1. trigonal LaMnSbO6 in P312: MACE-MPA-0 (machine-learned potential) (remark: without LO-TO splitting) highest zone-center phonon 663 cm-1